Simulation summary

Se$_{3}$Y$_{2}$ in Fddd, #70, $\mathrm{Y_{i}}$ by r2SCAN+rVV10 with HSE06 band edges (remark: further charges may be stable) → N$_{unpaired}$ (q = +3) 0.00, N$_{unpaired}$ (q = +2) 1
Ge$_{2}$Sr$_{3}$ in P4/mbm, #127 by r²SCAN → incompressibility 33 GPa
In$_{2}$Pt$_{3}$Sr in P6/mmm, #191 by r²SCAN → N(E$_{F}$) with SOC 0.30 per eV per atom
Ba3Rh2RuO9 in R3m by r²SCAN → formation energy relative to the convex hull 0.0 meV per atom, cohesive energy E$_{c}$ 5.21 eV atom⁻¹, D$_{calc}$ 6.90 g/cc
InN (10-10) covered by TiSi$_{2}$ (010) (Cmcm) by r2SCAN+rVV10 → shortest interatomic distance across the interface 1.92 Å, interfacial dipole energy -0.77 eV
BeGeN2 in I-42d by r²SCAN → one-dimensional r.m.s. amplitude of vibration of beryllium atoms at 298 K 0.067 Å, one-dimensional r.m.s. amplitude of vibration of germanium atoms at 298 K 0.050 Å, one-dimensional r.m.s. amplitude of vibration of nitrogen atoms at 298 K 0.057 Å
B$_{2}$Co$_{5}$GeMn$_{2}$ in P4/mbm, #127 by r²SCAN → enthalpy of formation -0.3 eV atom⁻¹
La6Ga2N in C2/m by r²SCAN → number of electrons in occupied 4p states per Ga atom 2.2, band center ε_4p − E$_{F}$ of occupied Ga states -1.29 eV, number of electrons in occupied 2p states per N atom 3.7, band center ε_2p − E$_{F}$ of occupied N states -3.77 eV
Br$_{2}$ClI$_{3}$Rb$_{2}$Zr in Cm, #8, +3% [001] uniaxial strain, lateral dimensions fixed by GGA-PBEsol (remark: without LO-TO splitting) → top zone-centre optical mode 295 cm^-1
CoInNiSb in Pmma, #51 by GGA-PBEsol → longitudinal wave speed c$_{L}$ in a polycrystal 4.667 km/s, polycrystalline transverse sound velocity 2.357 km/s, Debye characteristic temperature from elastic data 307.6 K
F$_{6}$PbPu in R-3m, #166 by r2SCAN+U → average net Bader charge per Pb atom 1.69 e, average net Bader charge per Pu atom 2.77 e, average net Bader charge per F atom -0.74 e
Mg$_{2}$Ni$_{8}$SrY in R3m, #160 by r²SCAN → stiffness coefficient c$_{11}$ 191 GPa, stiffness coefficient c$_{12}$ 83.7 GPa, stiffness coefficient c$_{13}$ 77.7 GPa, stiffness coefficient c$_{33}$ 190 GPa, stiffness coefficient c$_{44}$ 48.4 GPa, stiffness coefficient c$_{14}$ -7.5 GPa
Ba2BiFeSe5 in Pnma, neutral Ba vacancy, Ba-rich by r2SCAN+rVV10 → formation energy before relaxation 7.49 eV, variation of the total magnetic moment 0.0 μB
orthorhombic PdSe$_{2}$ by OFR2 (remark: the same as without the splitting, since it is a metal in OFR2) → highest Γ-point phonon frequency including LO-TO splitting 260 cm^-1
Bi3SeBr7 in P3m1 by r2SCAN+rVV10 → incompressibility 16 GPa
t-ZrO$_{2}$ (101) covered by La$_{2}$BiO$_{2}$ (101) by r2SCAN+rVV10 → shortest interatomic distance across the interface 1.93 Å, interfacial dipole energy -1.75 eV
AsGa$_{3}$SeTe$_{2}$ in Cm, #8, electron carriers by r2SCAN + SOC (remark: The undoped crystal's own electrons and holes change the coefficient by 10 μV/K or more up to 10¹⁸ per cm³ at 900 K, and the second set's often at heavier doping and lower temperature too. Those values hang on the gap, and on giving electrons and holes the same relaxation time. r2SCAN usually makes a gap too narrow. HSE06 gives these bands a gap of 1.31 eV) → peak relaxation-time-normalized power factor at 300 K with S at least 100 μV K⁻¹ in absolute value 7.4 ×10¹⁰ W/(m K² s)
Au$_{2}$BaF$_{8}$ in I-4, #82 by r²SCAN → formation energy relative to the convex hull 0.0 meV per atom, cohesive energy E$_{c}$ 3.55 eV atom⁻¹, D$_{calc}$ 6.31 g/cc, DFT+SOC formation energy -2.126 eV atom⁻¹
AlMo$_{2}$Sc in P4mm, #99 by r²SCAN → stiffness coefficient c$_{11}$ 287 GPa, stiffness coefficient c$_{12}$ 79.4 GPa, stiffness coefficient c$_{13}$ 97.2 GPa, stiffness coefficient c$_{33}$ 176 GPa, stiffness coefficient c$_{44}$ 106 GPa, stiffness coefficient c$_{66}$ 94.1 GPa
TiHf2TaSi4 in Pmmm, -0.75% uniaxial strain along [100] by r²SCAN → density of states N(E) averaged over approximately E$_{F}$ ± 0.2 eV 0.488 states/eV per atom, E$_{strain}$ 0.441 meV per atom, σ (uniaxial, tension positive) -1.286 GPa
Au$_{3}$RbS$_{2}$ in P-3m1, #164 by r²SCAN → r²SCAN energy gap without spin-orbit interaction 1.90 eV
HgBeZn2S2Se2 in P2 by PET-MAD-S 1.6 (machine-learned potential) → lowest zone-center optical phonon frequency (negative if imaginary) 44.87 cm^-1
GaInRh$_{2}$ in P4/mmm, #123 by r²SCAN → wavelength of the dip in reflectivity 570 nm, R$_{min}$ at the reflectivity dip 45 %
HfZrFe4 in P-3m1, on the lattice of HfTiFe4 by MACE-MPA-0 (machine-learned potential) → shear modulus (VRH average) 62.59 GPa, Young's modulus (Voigt–Reuss–Hill average) 169.0 GPa, elastic stiffness coefficient c$_{11}$ 272.0 GPa, elastic stiffness coefficient c$_{12}$ 145.4 GPa, elastic stiffness coefficient c$_{13}$ 136.8 GPa, elastic stiffness coefficient c$_{33}$ 308.1 GPa